DFT results

trigonal Ga₂Zr₈C₃N₃ (P-3m1) was studied in r2SCAN, where its reflectivity at 450 nm equals 46 %, its reflectivity at 550 nm equals 55 %, its reflectivity at 633 nm equals 58 % and its reflectivity at 650 nm equals 58 %.

Within r2SCAN, rhombohedral Ir₃Ta₂Mg₂ (R-3m) is found to have a reflectivity at 450 nm of 43 %, a reflectivity at 550 nm of 48 %, a reflectivity at 633 nm of 49 % and a reflectivity at 650 nm of 48 %.

Within r2SCAN, monoclinic PdIrB (P2₁/m) is found to have a reflectivity at 450 nm of 45 %, a reflectivity at 550 nm of 51 %, a reflectivity at 633 nm of 54 % and a reflectivity at 650 nm of 55 %.

trigonal Ti₃Se₂S₄ (P3m1) was studied in r²SCAN+rVV10, where its reflectivity at 450 nm equals 26 %, its reflectivity at 550 nm equals 42 %, its reflectivity at 633 nm equals 42 % and its reflectivity at 650 nm equals 43 %.

orthorhombic Au₂Ca₂Sr (Cmc2₁) was studied in r2SCAN, where its reflectivity at 450 nm equals 58 %, its reflectivity at 550 nm equals 71 %, its reflectivity at 633 nm equals 70 % and its reflectivity at 650 nm equals 70 %.

Within r²SCAN+rVV10, tetragonal SnCaSr₂N (P4/mmm) is found to have a reflectivity at 450 nm of 27 %, a reflectivity at 550 nm of 20 %, a reflectivity at 633 nm of 28 % and a reflectivity at 650 nm of 28 %.

Within r2SCAN, monoclinic LaAs₂P₃ (P2₁/m) is found to have a reflectivity at 450 nm of 42 %, a reflectivity at 550 nm of 42 %, a reflectivity at 633 nm of 42 % and a reflectivity at 650 nm of 42 %.

Within r2SCAN, rhombohedral CoFe₃Zr₂ (R-3m) is found to have a reflectivity at 450 nm of 51 %, a reflectivity at 550 nm of 57 %, a reflectivity at 633 nm of 58 % and a reflectivity at 650 nm of 59 %.

Within r2SCAN, cubic RuWV₂ (Fm-3m) is found to have a reflectivity at 450 nm of 63 %, a reflectivity at 550 nm of 62 %, a reflectivity at 633 nm of 61 % and a reflectivity at 650 nm of 61 %.

Within r2SCAN, orthorhombic NbTa₂Ge (Cmcm) is found to have a reflectivity at 450 nm of 53 %, a reflectivity at 550 nm of 52 %, a reflectivity at 633 nm of 54 % and a reflectivity at 650 nm of 55 %.

Within r2SCAN, tetragonal Mn3Ge (I4/mmm) is found to have a reflectivity at 450 nm of 49 %, a reflectivity at 550 nm of 52 %, a reflectivity at 633 nm of 54 % and a reflectivity at 650 nm of 54 %.

monoclinic Pt₂Rh₅Mo₂ (C2/m) was studied in r2SCAN, where its reflectivity at 450 nm equals 70 %, its reflectivity at 550 nm equals 72 %, its reflectivity at 633 nm equals 72 % and its reflectivity at 650 nm equals 72 %.

monoclinic Al₃Ir₂Mg₂ (C2/m) was studied in r2SCAN, where its reflectivity at 450 nm equals 46 %, its reflectivity at 550 nm equals 47 %, its reflectivity at 633 nm equals 49 % and its reflectivity at 650 nm equals 51 %.

Within r2SCAN, orthorhombic Al₂PdCa (Cmcm) is found to have a reflectivity at 450 nm of 49 %, a reflectivity at 550 nm of 48 %, a reflectivity at 633 nm of 54 % and a reflectivity at 650 nm of 56 %.

Within r2SCAN, cubic W₂Sc (Fd-3m) is found to have a reflectivity at 450 nm of 60 %, a reflectivity at 550 nm of 64 %, a reflectivity at 633 nm of 57 % and a reflectivity at 650 nm of 56 %.

tetragonal CuIrMg₂ (P4/mmm) was studied in r2SCAN, where its reflectivity at 450 nm equals 59 %, its reflectivity at 550 nm equals 61 %, its reflectivity at 633 nm equals 65 % and its reflectivity at 650 nm equals 66 %.

Within r2SCAN, Er5Si4 (Pnma) is found to have a reflectivity at 450 nm of 43 %, a reflectivity at 550 nm of 49 %, a reflectivity at 633 nm of 48 % and a reflectivity at 650 nm of 48 %.

Sc2MgNb (P4/mmm) was studied in r2SCAN, where its reflectivity at 450 nm equals 55 %, its reflectivity at 550 nm equals 56 %, its reflectivity at 633 nm equals 62 % and its reflectivity at 650 nm equals 61 %.

tetragonal SnAgMg₆ (P4/mmm) was studied in r2SCAN, where its reflectivity at 450 nm equals 76 %, its reflectivity at 550 nm equals 76 %, its reflectivity at 633 nm equals 78 % and its reflectivity at 650 nm equals 79 %.

orthorhombic RhCeSb (Pnma) was studied in r2SCAN, where its reflectivity at 450 nm equals 43 %, its reflectivity at 550 nm equals 45 %, its reflectivity at 633 nm equals 46 % and its reflectivity at 650 nm equals 46 %.

Within r2SCAN, trigonal Zn₄Au₃Rh₂ (P-3m1) is found to have a reflectivity at 450 nm of 43 %, a reflectivity at 550 nm of 51 %, a reflectivity at 633 nm of 61 % and a reflectivity at 650 nm of 62 %.

Within r2SCAN, tetragonal Au₉Ag₂Pt (P4/mmm) is found to have a reflectivity at 450 nm of 50 %, a reflectivity at 550 nm of 59 %, a reflectivity at 633 nm of 70 % and a reflectivity at 650 nm of 72 %.

Within r2SCAN, CaRu4Ge6 (I-42m) is found to have a reflectivity at 450 nm of 46 %, a reflectivity at 550 nm of 43 %, a reflectivity at 633 nm of 42 % and a reflectivity at 650 nm of 42 %.

Within r2SCAN, LaAu4Ga2Al (R-3m) is found to have a reflectivity at 450 nm of 59 %, a reflectivity at 550 nm of 63 %, a reflectivity at 633 nm of 64 % and a reflectivity at 650 nm of 65 %.